DFT results

HSE06 hybrid DFT predicts that Cu2HgSiSe3S (Cm) (temperature: 300) has a HSE06 lattice thermal conductivity κ_lat in the c direction at 300 K from the phonon Boltzmann equation of 1.34 W/mK.
HSE06 hybrid DFT predicts that M-YTaO4 (C2/c) (temperature: 300) has a HSE06 lattice thermal conductivity κ_lat in the c direction at 300 K from the phonon Boltzmann equation of 6.28 W/mK.